First-principles data

## As₂O₃ (arsenious oxide) (C2)
r2SCAN+rVV10 results
mean electron mass: 1.20 m_e

## Eu₂I₃Br (P3m1)
r2SCAN+rVV10 results
other spins edge below the valence band top: 2.75 eV
other spins edge above the conduction band bottom: 0.55 eV

## Sr-Pd-In compound SrPdIn₄ (Cmcm)
DFT-r2SCAN results
mean on site force constant (Sr): 63 N/m
mean on site force constant (Pd): 100 N/m
mean on site force constant (In): 69 N/m

## lithium barium magnesium germanide Li₂BaMg₂Ge₂ (R-3m), conduction electrons
r2SCAN+SOC results
remark: The undoped crystal's own electrons and holes change the coefficient by 10 μV/K or more up to 10²⁰ per cm³ at 300 K, up to 10²⁰ at 600 K and up to 10²⁰ at 900 K, and the second set's often at heavier doping and lower temperature too. Those values hang on the overlap, and on giving electrons and holes the same relaxation time. r2SCAN can close a real gap. HSE06 gives these bands no gap
Seebeck coefficient at 900 K (doping 1e+18 per cm³): -38 μV/K
Seebeck coefficient at 900 K (doping 1e+19 per cm³): -41 μV/K
Seebeck coefficient at 900 K (doping 1e+20 per cm³): -66 μV/K
Seebeck coefficient at 900 K (doping 1e+21 per cm³): -81 μV/K

## CsLiBr2 (P4/nmm)
r2SCAN+rVV10 results
energy of formation: -1.90 eV/atom

## SnSiS₃ (P2₁/c)
r2SCAN and r2SCAN+rVV10 results
static permittivity: 17.8

## silver copper chloride Ag₂Cu₃Cl₈ (P-1)
DFT-r2SCAN results
nearest neighbours (Cu–Cl): 2.29 Å
nearest neighbours (Ag–Cl): 2.59 Å

## Sn₂InPd₂RhLa₃ (Amm2)
DFT-r2SCAN results
field gradient Vzz (Rh): 2.02 ×10²¹ V/m²
field gradient's asymmetry (Rh): 0.31
field gradient Vzz (Pd): 17.7 ×10²¹ V/m²
field gradient's asymmetry (Pd): 0.06
quadrupole coupling size (Pd): 282 MHz
highest NQR line (Pd): 84.5 MHz

## CdNi2F6 (P42/mnm)
r2SCAN+U results
mean Bader basin volume (Cd): 14.0 Å³
mean Bader basin volume (Ni): 9.0 Å³
mean Bader basin volume (F): 13.3 Å³

## WVSi₂C₄ (P3m1), with the lattice vectors of HfWSi₂C₄
DFT-HSE06 results
density of states within about 0.2 eV of the Fermi level: 0.283 states/eV per atom

## Pt2Cu5Ni (I4/mmm), -1% biaxial strain in the (100) plane
DFT-r2SCAN results
remark: doubtful: the average over energy may be far from the value at the Fermi level itself, and can even change the other way
density of states within about 0.2 eV of the Fermi level: 0.681 states/eV per atom

## calcium ruthenium oxide Ca₄RuO₆ (R-3c)
DFT-r2SCAN results
quadrupole coupling size (O): 3.66 MHz
highest NQR line (O): 1.05 MHz

## a-S-As-Sb (24 at.% As and 7 at.% Sb, balance S)
r2SCAN+rVV10 results
remark: a learned potential made the glass; this method failed its lab check; its conductivities tend to be low
Allen-Feldman thermal conductivity at 300 K: 0.172 W/(m K)
thermal diffusivity at 300 K: 0.123 mm²/s

## InSbSe₄ (P2/m)
r2SCAN+rVV10 results
remark: may be too low, without LO-TO splitting
highest phonon frequency: 252 cm-1

## Dy₅Si₃C (P6₃/mcm)
DFT-r2SCAN results
plasma frequency: 1.99 eV
rms Fermi velocity: 2.10 ×10⁵ m/s
resistivity times mean free path: 29.4 ×10⁻¹⁶ Ω m²
lowest plasma frequency: 1.19 eV
highest plasma frequency: 3.00 eV
resistivity times mean free path along best axis: 14.6 ×10⁻¹⁶ Ω m²

## GaVO₄ (gallium orthovanadate) (C2/m)
DFT-PBEsol results
bulk modulus: 159 GPa

## CdGeN₂ (cadmium germanium nitride) (I-42d), conduction electrons
r2SCAN+SOC results
Seebeck coefficient at 900 K (doping 1e+18 per cm³): -397 μV/K
Seebeck coefficient at 900 K (doping 1e+19 per cm³): -209 μV/K
Seebeck coefficient at 900 K (doping 1e+20 per cm³): -75 μV/K

## La-Ni-Au-Ga compound La₂NiAu₃Ga₄ (P-4m2)
DFT-r2SCAN results
interband ε2 (0.5 eV): 91
interband ε2 (0.75 eV): 43
interband ε2 (1 eV): 31
interband ε2 (1.25 eV): 21
interband ε2 (1.5 eV): 19
interband ε2 (2 eV): 18

## BaCaPa2O7 (I-4m2)
r2SCAN+SOC results
valence spin splitting: 57 meV
valence spin splitting coefficient α: 0.33 eV Å
conduction spin splitting: 110 meV

## NaMgCuH4 (P21/m)
r2SCAN+SOC results
valence spin splitting: 0.00 meV
valence spin splitting coefficient α: 0.00 eV Å
conduction spin splitting: 0.00 meV
conduction spin splitting coefficient α: 0.00 eV Å

## Ta-Mo compound Ta₅Mo₄ (P-3m1)
DFT-r2SCAN results
absorption of a small sphere in water (400 to 700 nm): 12 μm²/μm³
absorption of a small sphere in water (700 to 1350 nm): 4.8 μm²/μm³

## La4GeTe3 (Cmmm)
r2SCAN+rVV10 results
density: 6.33 g/cm³
energy above competing phases: 3 meV/atom
cohesive energy: 5.27 eV/atom
states at Fermi level: 0.42 per eV per atom

## yttrium aluminum selenide Y₅AlSe₄ (I4/m)
DFT-r2SCAN results
interband ε2 (3 eV): 6.9
interband ε2 (5 eV): 5.4

## a-Zr-Sr-O (cation ratio Zr:Sr = 89:11)
DFT-r2SCAN results
remark: a learned potential made the glass
static dielectric constant: 22.9

## thallium yttrium neptunium selenide Tl₂YNpSe₄ (P2/m)
r2SCAN+rVV10 results
electron mass (along b): 0.26 m_e
electron mass (at 17° from [10−1]): 2.1 m_e
electron mass (at 11° from [101]): 4.3 m_e

## mercury vanadium chloride Hg₂V₃Cl₈ (C2/m)
r2SCAN+U+rVV10 results
states at Fermi level with spin-orbit coupling: 0.45 per eV per atom

## Ni5InGa2 (I4/mmm)
DFT-r2SCAN results
permittivity at 633 nm (ε1): -7.1
permittivity at 633 nm (ε2): 13

## PrH₂(111) (Fm-3m) on an AgCl(111) (Fm-3m) substrate
r2SCAN+rVV10 results
remark: this method failed a lab check: work of separation
work of separation: 1.07 J/m²

## HgAg₂GeTeS₃ (Cm)
DFT-r2SCAN results
rms displacement along one axis (Te, 0 K): 4.3 pm
rms displacement along one axis (Te, 300 K): 14.4 pm
rms displacement along one axis (Hg, 0 K): 4.9 pm
rms displacement along one axis (Hg, 300 K): 19.0 pm

## magnesium manganese oxide Mg₂Mn₃O₈ (C2/m)
r2SCAN+U results
net moment: 0.00 μB/atom

## MoRu4Ni3 (Pmm2)
DFT-r2SCAN results
bulk modulus: 280 GPa

## Lu₃BC₃ (Cmcm)
DFT-r2SCAN results
permittivity at 633 nm (ε1): 5.1
permittivity at 633 nm (ε2): 10